Simulation summary

r²SCAN run on NbNiV (Amm2, No. 38) finished: permittivity at 633 nm (ε1) = -2.9, permittivity at 633 nm (ε2) = 30
r²SCAN run on CaIn4Ni (Cmcm, No. 63) finished: permittivity at 633 nm (ε1) = -11, permittivity at 633 nm (ε2) = 23
r²SCAN run on SnTiZn2 (P4/mmm, No. 123) finished: permittivity at 633 nm (ε1) = 7.7, permittivity at 633 nm (ε2) = 21
r²SCAN run on AuHf3N2 (P6_3/mmc, No. 194) finished: permittivity at 633 nm (ε1) = -7.7, permittivity at 633 nm (ε2) = 16
r²SCAN run on MgRh2Zn2 (C2/m) finished: permittivity at 633 nm (ε1) = -4.8, permittivity at 633 nm (ε2) = 18
r²SCAN run on BaGaMg2Pt (I4mm, No. 107) finished: permittivity at 633 nm (ε1) = -9.9, permittivity at 633 nm (ε2) = 11
r²SCAN run on Ta2W3 (P4/mmm, No. 123) finished: permittivity at 633 nm (ε1) = -3.6, permittivity at 633 nm (ε2) = 19
r²SCAN+rVV10 run on Ga2La6NO (Fm-3m, No. 225) finished: permittivity at 633 nm (ε1) = -8.7, permittivity at 633 nm (ε2) = 19
r²SCAN run on Ba8IrPt2Au (Cmmm) finished: permittivity at 633 nm (ε1) = -3.6, permittivity at 633 nm (ε2) = 9.1
r²SCAN run on Au6CaZn3 (P1, No. 1) finished: permittivity at 633 nm (ε1) = -15, permittivity at 633 nm (ε2) = 10
r²SCAN run on CaIrMgSn (Cmc2_1, No. 36) finished: permittivity at 633 nm (ε1) = -2.8, permittivity at 633 nm (ε2) = 11
r²SCAN run on La2Rh5SnB2 (P4/mbm) finished: permittivity at 633 nm (ε1) = 9.7, permittivity at 633 nm (ε2) = 15
r²SCAN run on Al5NiPtSr (Imm2, No. 44) finished: permittivity at 633 nm (ε1) = -2.3, permittivity at 633 nm (ε2) = 18
r²SCAN run on Ag3Au4Ga (Immm, No. 71) finished: permittivity at 633 nm (ε1) = -16, permittivity at 633 nm (ε2) = 7.4
r²SCAN run on Hf2Nb2Rh (I4/mmm, No. 139) finished: permittivity at 633 nm (ε1) = -0.81, permittivity at 633 nm (ε2) = 23
r²SCAN+U run on Fe2In2O7 (Fd-3m, No. 227) finished: permittivity at 633 nm (ε1) = 4.7, permittivity at 633 nm (ε2) = 4.3